First-principles data

crystal; space group; case; theory; remark; result
Sc4CoPt3; No. 139; -; r2SCAN; -; net moment 0.16 μB per atom
CrMn2Pt; No. 123; -; r2SCAN; -; "interband ε2 (3 eV) 14; interband ε2 (5 eV) 8.4"
P-31m BaSb2O6(10-11) on R-3m KNdS2(0001); -; -; r2SCAN+rVV10; -; "work of separation 0.232 J/m²; shortest distance across 2.76 Å; interface dipole 1.57 eV"
Ge5Si11; No. 1; electron carriers; r2SCAN with spin–orbit coupling; The undoped crystal's own electrons and holes change the coefficient by 10 μV/K or more up to 10¹⁹ per cm³ at 900 K, and the second set's often at heavier doping and lower temperature too. Those values hang on the gap, and on giving electrons and holes the same relaxation time. r2SCAN usually makes a gap too narrow. HSE06 gives these bands a gap of 1.03 eV; "Seebeck coefficient at 300 K (doping 1e+18 per cm³) -505 μV/K; Seebeck coefficient at 300 K (doping 1e+19 per cm³) -309 μV/K; Seebeck coefficient at 300 K (doping 1e+20 per cm³) -129 μV/K; Seebeck coefficient at 300 K (doping 1e+21 per cm³) -37 μV/K"
rhombohedral Sb(0001)/pyrochlore-type La2Zr2O7(110); -; -; r2SCAN+rVV10 with HSE06 band edges; this method failed a lab check: a barrier's change between two metals on one substrate; "electron barrier 3.10 eV; hole barrier 2.44 eV"
YbIrIn5; No. 123; -; MACE-MPA-0 (machine-learned potential); -; energy of formation -0.34 eV per atom
La3AgSnS7; No. 173; calculated at 300 K; r2SCAN; -; "lattice thermal conductivity 1.6 W/(m K); isotopically pure lattice thermal conductivity 1.6 W/(m K); lattice thermal conductivity in 100 nm grains 1.2 W/(m K); lattice thermal diffusivity 1.0 mm²/s; isochoric heat capacity 1.60 MJ/(m³ K); heat capacity weighted anharmonic linewidth percent of frequency 2.2"
Ca5YZn6; Cmmm; -; r2SCAN; -; phonon energy below which half of the resistivity at 77 K lies 8.8 meV